When Hf2ZrRu3 (space group P-3m1) is calculated with DFT (r2SCAN) (remark: metallic, and in good metals electrons carry most of the heat), the bulk over shear modulus is 2.00, the longitudinal sound speed is 5.27 km/s, the transverse sound speed is 2.89 km/s, the mean sound speed is 3.22 km/s, the Debye temperature is 373 K and the minimum lattice thermal conductivity is 0.93 W/(m K).
When Au2SrGeSe2S2 (space group C2, monoclinic) is calculated with r²SCAN+rVV10, the bulk over shear modulus is 4.58, the longitudinal sound speed is 2.58 km/s, the transverse sound speed is 1.06 km/s, the mean sound speed is 1.20 km/s, the Debye temperature is 122 K and the minimum lattice thermal conductivity is 0.30 W/(m K).
We ran DFT (r2SCAN) on GaCuCoTi (space group F-43m, cubic) (remark: metallic, and in good metals electrons carry most of the heat) and found that its bulk over shear modulus is 2.11, its longitudinal sound speed is 5.75 km/s, its transverse sound speed is 3.10 km/s, its mean sound speed is 3.46 km/s, its Debye temperature is 439 K and its minimum lattice thermal conductivity is 1.2 W/(m K).
When CoMnTiHf (space group F-43m, cubic) is calculated with DFT (r2SCAN) (remark: metallic, and in good metals electrons carry most of the heat), the bulk over shear modulus is 1.98, the longitudinal sound speed is 5.37 km/s, the transverse sound speed is 2.95 km/s, the mean sound speed is 3.28 km/s, the Debye temperature is 403 K and the minimum lattice thermal conductivity is 1.1 W/(m K).
We ran DFT (r2SCAN) on AgCaSb (space group Pnma, orthorhombic) and found that its bulk over shear modulus is 2.00, its longitudinal sound speed is 3.96 km/s, its transverse sound speed is 2.17 km/s, its mean sound speed is 2.42 km/s, its Debye temperature is 246 K and its minimum lattice thermal conductivity is 0.54 W/(m K).
We ran r²SCAN+rVV10 on InCsSb (space group C2/m, monoclinic) and found that its bulk over shear modulus is 1.56, its longitudinal sound speed is 2.79 km/s, its transverse sound speed is 1.64 km/s, its mean sound speed is 1.82 km/s, its Debye temperature is 162 K and its minimum lattice thermal conductivity is 0.30 W/(m K).
We ran DFT (r2SCAN) on Cu2ScYGe2 (space group P-3m1, trigonal) (remark: metallic, and in good metals electrons carry most of the heat) and found that its bulk over shear modulus is 1.61, its longitudinal sound speed is 5.40 km/s, its transverse sound speed is 3.15 km/s, its mean sound speed is 3.49 km/s, its Debye temperature is 399 K and its minimum lattice thermal conductivity is 0.96 W/(m K).
When RbSmS2 (space group R-3m) is calculated with r²SCAN+rVV10, the bulk over shear modulus is 1.63, the longitudinal sound speed is 4.39 km/s, the transverse sound speed is 2.55 km/s, the mean sound speed is 2.83 km/s, the Debye temperature is 277 K and the minimum lattice thermal conductivity is 0.57 W/(m K).
When Ti2AlB6 (space group P6/mmm) is calculated with DFT (r2SCAN) (remark: metallic, and in good metals electrons carry most of the heat), the bulk over shear modulus is 1.09, the longitudinal sound speed is 11.5 km/s, the transverse sound speed is 7.38 km/s, the mean sound speed is 8.11 km/s, the Debye temperature is 1186 K and the minimum lattice thermal conductivity is 3.5 W/(m K).
We ran DFT (r2SCAN) on WCa3N3 (space group Cmcm, orthorhombic) (remark: metallic, and in good metals electrons carry most of the heat) and found that its bulk over shear modulus is 1.64, its longitudinal sound speed is 5.62 km/s, its transverse sound speed is 3.26 km/s, its mean sound speed is 3.62 km/s, its Debye temperature is 423 K and its minimum lattice thermal conductivity is 1.0 W/(m K).
When HfBiCa2O6 (space group R3, rhombohedral) is calculated with DFT (r2SCAN), the bulk over shear modulus is 2.16, the longitudinal sound speed is 5.67 km/s, the transverse sound speed is 3.03 km/s, the mean sound speed is 3.39 km/s, the Debye temperature is 419 K and the minimum lattice thermal conductivity is 1.1 W/(m K).
We ran DFT (r2SCAN) on CaLa2BiO6 (space group R3) and found that its bulk over shear modulus is 2.25, its longitudinal sound speed is 4.85 km/s, its transverse sound speed is 2.56 km/s, its mean sound speed is 2.87 km/s, its Debye temperature is 338 K and its minimum lattice thermal conductivity is 0.87 W/(m K).
When Pd3ScBa2As4 (space group P-4m2, tetragonal) is calculated with DFT (r2SCAN) (remark: metallic, and in good metals electrons carry most of the heat), the bulk over shear modulus is 2.04, the longitudinal sound speed is 4.16 km/s, the transverse sound speed is 2.26 km/s, the mean sound speed is 2.53 km/s, the Debye temperature is 268 K and the minimum lattice thermal conductivity is 0.61 W/(m K).
We ran DFT (r2SCAN) on GaPtRuSc (space group F-43m, cubic) (remark: metallic, and in good metals electrons carry most of the heat) and found that its bulk over shear modulus is 2.09, its longitudinal sound speed is 5.23 km/s, its transverse sound speed is 2.82 km/s, its mean sound speed is 3.15 km/s, its Debye temperature is 379 K and its minimum lattice thermal conductivity is 0.99 W/(m K).
When mullite-type Mn2SmO5 is calculated with r²SCAN+U, the bulk over shear modulus is 2.01, the longitudinal sound speed is 6.82 km/s, the transverse sound speed is 3.73 km/s, the mean sound speed is 4.16 km/s, the Debye temperature is 552 K and the minimum lattice thermal conductivity is 1.6 W/(m K).
When U3BaK4O12 (space group Im-3m, cubic) is calculated with DFT (r2SCAN), the bulk over shear modulus is 2.89, the longitudinal sound speed is 5.01 km/s, the transverse sound speed is 2.44 km/s, the mean sound speed is 2.74 km/s, the Debye temperature is 316 K and the minimum lattice thermal conductivity is 0.83 W/(m K).
When Na2MnS2O8 (space group C2/c, monoclinic) is calculated with r²SCAN+U, the bulk over shear modulus is 1.69, the longitudinal sound speed is 5.16 km/s, the transverse sound speed is 2.97 km/s, the mean sound speed is 3.29 km/s, the Debye temperature is 426 K and the minimum lattice thermal conductivity is 1.2 W/(m K).
We ran DFT (r2SCAN) on Al2Ni9Ti (space group P4/mmm, tetragonal) (remark: metallic, and in good metals electrons carry most of the heat) and found that its bulk over shear modulus is 1.99, its longitudinal sound speed is 6.62 km/s, its transverse sound speed is 3.63 km/s, its mean sound speed is 4.05 km/s, its Debye temperature is 541 K and its minimum lattice thermal conductivity is 1.6 W/(m K).
When MgIn4Bi2 (space group Cmmm) is calculated with r²SCAN+rVV10 (remark: metallic, and in good metals electrons carry most of the heat), the bulk over shear modulus is 5.09, the longitudinal sound speed is 2.50 km/s, the transverse sound speed is 0.98 km/s, the mean sound speed is 1.12 km/s, the Debye temperature is 109 K and the minimum lattice thermal conductivity is 0.27 W/(m K).
When ZnAgZrMg (space group F-43m, cubic) is calculated with DFT (r2SCAN) (remark: metallic, and in good metals electrons carry most of the heat), the bulk over shear modulus is 2.28, the longitudinal sound speed is 4.81 km/s, the transverse sound speed is 2.53 km/s, the mean sound speed is 2.83 km/s, the Debye temperature is 320 K and the minimum lattice thermal conductivity is 0.79 W/(m K).
When C10H10Cl2 (space group P21, monoclinic) is calculated with r²SCAN+rVV10, the bulk over shear modulus is 2.12, the longitudinal sound speed is 3.62 km/s, the transverse sound speed is 1.95 km/s, the mean sound speed is 2.18 km/s, the Debye temperature is 302 K and the minimum lattice thermal conductivity is 0.91 W/(m K).
When ScHf2NbCo8 (space group R3m) is calculated with DFT (r2SCAN) (remark: metallic, and in good metals electrons carry most of the heat), the bulk over shear modulus is 2.21, the longitudinal sound speed is 5.35 km/s, the transverse sound speed is 2.84 km/s, the mean sound speed is 3.17 km/s, the Debye temperature is 398 K and the minimum lattice thermal conductivity is 1.1 W/(m K).
We ran r²SCAN+rVV10 on SnZnSbP (space group Cc, monoclinic) and found that its bulk over shear modulus is 1.79, its longitudinal sound speed is 4.49 km/s, its transverse sound speed is 2.54 km/s, its mean sound speed is 2.83 km/s, its Debye temperature is 283 K and its minimum lattice thermal conductivity is 0.60 W/(m K).
When Mn2Pd3 (space group I4/mmm) is calculated with DFT (r2SCAN) (remark: metallic, and in good metals electrons carry most of the heat), the bulk over shear modulus is 2.34, the longitudinal sound speed is 4.90 km/s, the transverse sound speed is 2.56 km/s, the mean sound speed is 2.86 km/s, the Debye temperature is 347 K and the minimum lattice thermal conductivity is 0.93 W/(m K).
When HfCuTlS3 (space group Cmcm, orthorhombic) is calculated with DFT (r2SCAN), the bulk over shear modulus is 1.70, the longitudinal sound speed is 3.50 km/s, the transverse sound speed is 2.01 km/s, the mean sound speed is 2.23 km/s, the Debye temperature is 239 K and the minimum lattice thermal conductivity is 0.54 W/(m K).
When Y6RhGa2 (space group P-62m) is calculated with DFT (r2SCAN) (remark: metallic, and in good metals electrons carry most of the heat), the bulk over shear modulus is 2.39, the longitudinal sound speed is 4.25 km/s, the transverse sound speed is 2.20 km/s, the mean sound speed is 2.47 km/s, the Debye temperature is 249 K and the minimum lattice thermal conductivity is 0.55 W/(m K).
We ran r²SCAN+U on Fe2RhO6 (space group P42/mnm) (remark: metallic, and in good metals electrons carry most of the heat) and found that its bulk over shear modulus is 2.29, its longitudinal sound speed is 7.53 km/s, its transverse sound speed is 3.96 km/s, its mean sound speed is 4.42 km/s, its Debye temperature is 608 K and its minimum lattice thermal conductivity is 1.8 W/(m K).
When Ga3ZnY4 (space group Pmm2, orthorhombic) is calculated with DFT (r2SCAN) (remark: metallic, and in good metals electrons carry most of the heat), the bulk over shear modulus is 1.68, the longitudinal sound speed is 4.76 km/s, the transverse sound speed is 2.74 km/s, the mean sound speed is 3.04 km/s, the Debye temperature is 315 K and the minimum lattice thermal conductivity is 0.69 W/(m K).
When IrNi3 (space group I4/mmm, tetragonal) is calculated with DFT (r2SCAN) (remark: metallic, and in good metals electrons carry most of the heat), the bulk over shear modulus is 2.22, the longitudinal sound speed is 5.43 km/s, the transverse sound speed is 2.88 km/s, the mean sound speed is 3.22 km/s, the Debye temperature is 423 K and the minimum lattice thermal conductivity is 1.2 W/(m K).
When ZnAu4Nb (space group P4/mmm, tetragonal) is calculated with DFT (r2SCAN) (remark: metallic, and in good metals electrons carry most of the heat), the bulk over shear modulus is 4.50, the longitudinal sound speed is 3.61 km/s, the transverse sound speed is 1.49 km/s, the mean sound speed is 1.69 km/s, the Debye temperature is 196 K and the minimum lattice thermal conductivity is 0.56 W/(m K).
When RuNi3Y2Si4 (space group P-4m2, tetragonal) is calculated with DFT (r2SCAN) (remark: metallic, and in good metals electrons carry most of the heat), the bulk over shear modulus is 1.76, the longitudinal sound speed is 6.65 km/s, the transverse sound speed is 3.78 km/s, the mean sound speed is 4.20 km/s, the Debye temperature is 507 K and the minimum lattice thermal conductivity is 1.3 W/(m K).
When Zn2MgCa2 (space group Immm, orthorhombic) is calculated with DFT (r2SCAN) (remark: metallic, and in good metals electrons carry most of the heat), the bulk over shear modulus is 2.09, the longitudinal sound speed is 4.41 km/s, the transverse sound speed is 2.38 km/s, the mean sound speed is 2.66 km/s, the Debye temperature is 271 K and the minimum lattice thermal conductivity is 0.60 W/(m K).